Task: estimate the r²SCAN result for Rb2NiCrS4 [Fddd, No. 70].
Answer: ⟨μ_spin(Ni)⟩ within atomic spheres 0.31 Bohr magnetons and ⟨μ_spin(Cr)⟩ within atomic spheres 0.39 Bohr magnetons